{"compound": "Sc4Ni3PtSe14", "space_group": "R-3m", "method": "PET-OMat-S (machine-learned potential)", "unit-cell volume (hexagonal axes) [Å³]": 1404, "number of formula units Z": 3}
{"compound": "Co₂Fe₄Li₅As₆", "space_group": "Pmm2", "method": "DFT (r2SCAN)", "unit-cell volume (Z = 1) [Å³]": 291.4}
{"compound": "Na₂GeN₂", "space_group": "C2/m", "method": "DFT (r2SCAN)", "unit-cell volume [Å³]": 161.8, "number of atoms in the cell": 10}
{"compound": "BeCd₄Te₅", "space_group": "R3m", "method": "r²SCAN+rVV10", "unit-cell volume (hexagonal axes) [Å³]": 966.0, "number of formula units Z": 3}
{"compound": "HgPb₂CdS₃Se", "space_group": "Pm", "method": "MACE-MPA-0 (machine-learned potential)", "unit-cell volume [Å³]": 250.8, "number of formula units Z": 1}
{"compound": "Y₄SbTe₇", "space_group": "P4̄m2", "method": "r²SCAN+rVV10", "unit-cell volume (12 atoms) [Å³]": 343.9}
{"compound": "PdPt", "space_group": "Pmmn", "method": "DFT (PBEsol)", "unit-cell volume (Z = 2) [Å³]": 58.95, "volume per atom [Å³]": 14.74}
{"compound": "TiCa₂GeP₄", "space_group": "I4̄", "method": "PET-OMAD-S (machine-learned potential)", "unit-cell volume [Å³]": 359.0, "number of formula units Z": 2, "volume per atom [Å³]": 22.43}
{"compound": "Mg₂GeZnO₄", "space_group": "P4/mmm", "method": "DFT (PBEsol)", "unit-cell volume (8 atoms) [Å³]": 84.30}
{"compound": "TeO₂", "space_group": "P2₁2₁2₁", "method": "DFT (PBEsol)", "unit-cell volume [Å³]": 181.7, "number of atoms in the cell": 12}
{"compound": "Mg₇Sr₃Ge₄", "space_group": "C2/m", "method": "DFT (r2SCAN)", "unit-cell volume (28 atoms) [Å³]": 676.5}
{"compound": "Au₂Y", "space_group": "I4/mmm", "method": "DFT (r2SCAN)", "unit-cell volume [Å³]": 125.2, "number of formula units Z": 2}
{"compound": "GaInSrS₄", "space_group": "I222", "method": "DFT (PBEsol)", "unit-cell volume (Z = 2) [Å³]": 336.5, "volume per atom [Å³]": 24.04}
{"compound": "MnRe₁₁Si₄", "space_group": "Amm2", "method": "DFT (PBE)", "unit-cell volume [Å³]": 452.2, "number of formula units Z": 2, "volume per atom [Å³]": 14.13}
{"compound": "wurtzite InP", "space_group": "P63mc", "method": "GFN1-xTB (tight binding)", "unit-cell volume (Z = 2) [Å³]": 106.8, "volume per atom [Å³]": 26.71}
{"compound": "ZnBa₂P₂", "space_group": "Cmc2₁", "method": "r²SCAN+rVV10", "unit-cell volume (20 atoms) [Å³]": 591.2, "volume per atom [Å³]": 29.56}
{"compound": "AuRb", "space_group": "Pm3̄m", "method": "r²SCAN+rVV10", "unit-cell volume [Å³]": 65.48, "number of atoms in the cell": 2}
{"compound": "AlYO₃", "space_group": "R3̄c", "method": "DFT (PBEsol)", "unit-cell volume (hexagonal axes) [Å³]": 301.4, "number of atoms in the cell": 30, "volume per atom [Å³]": 10.05}
{"compound": "Ca3SeSiC2", "space_group": "Cmmm", "method": "optB86b-vdW", "unit-cell volume (14 atoms) [Å³]": 347.7}
{"compound": "SOBr₂", "space_group": "P2₁/m", "method": "PBEsol+D3(BJ)", "unit-cell volume [Å³]": 188.1, "number of atoms in the cell": 8}
{"compound": "Li4Rh2HgSi", "space_group": "R3m", "method": "DFT (LDA)", "unit-cell volume (hexagonal axes) [Å³]": 312.8, "number of formula units Z": 3}
{"compound": "PtZn₃O₅", "space_group": "Pmn2₁", "method": "r²SCAN+rVV10", "unit-cell volume [Å³]": 202.0, "number of atoms in the cell": 18}
{"compound": "In₄PdLa", "space_group": "Cmcm", "method": "DFT (r2SCAN)", "unit-cell volume (24 atoms) [Å³]": 579.1}
{"compound": "Zr₅ScN₆", "space_group": "C2/m", "method": "DFT (r2SCAN)", "unit-cell volume (Z = 2) [Å³]": 286.3, "volume per atom [Å³]": 11.93}